First-principles data

Crystal & Space group & Theory & Remark & Result \\
\hline
GeSn (Sn fraction 0.09375)/GaAs heterojunction, pseudomorphic on GaAs(110) & - & HSE06+SOC & this method failed a lab check: barrier for electrons & conduction band lineup (GaAs measured from Ge$_{0.90625}$Sn$_{0.09375}$) 0.146 eV \\
SrZn$_{11}$Al & C2/m, no. 12 & DFT (r2SCAN) & - & abs(C$_{Q}$) for Al 1.93 MHz; position of the highest-frequency peak in the aluminum NQR spectrum 0.513 MHz \\